Calculated properties

According to r2SCAN, monoclinic Hg1 Pb3 Se6 Sn2 (space group C2/m, monoclinic) has a computed band gap of 0.00 eV.
At the r2SCAN level, cubic Ce3 Ge6 Pd20 (space group Fm3̄m, cubic) shows a formation energy of -0.66 eV/atom.
At the r2SCAN level, Sc2HfTi3N6 (space group C2/m) shows a reflectance (450 nm) of 16 %, a reflectance (550 nm) of 38 %, a reflectance (633 nm) of 69 % and a reflectance (650 nm) of 72 %.
At the r2SCAN level, orthorhombic Au2 Cu4 Ga1 (space group Cmmm, orthorhombic) shows a computed band gap of 0.00 eV.
At the r2SCAN level, monoclinic Ba3 In2 Zn2 (space group C2/m, monoclinic) shows an elastic constant (C11) of 44.9 GPa, an elastic constant (C12) of 16.5 GPa, an elastic constant (C13) of 19.1 GPa, an elastic constant (C22) of 26.8 GPa, an elastic constant (C23) of 23.6 GPa and an elastic constant (C33) of 43.5 GPa.
At the r2SCAN+rVV10 level, molybdenum(110) on baddeleyite-type hafnium oxide (111) shows a spacing of 1.49 Å.
At the r2SCAN+U level, tetragonal F4 Mg1 Ni1 (space group I4₁md, tetragonal) shows a mean spins with what they induce (Ni) of 2 μB.
At the r2SCAN level, cubic Cu2 In1 Th1 (space group Fm3̄m, cubic) shows a coherence length without defects in r2SCAN of 766 nm, a London penetration depth without defects in r2SCAN of 45 nm, a product of λ and the phonons' mean square energy in r2SCAN of 54 meV² and a logarithmic mean energy of the phonons that couple in r2SCAN of 7.4 meV.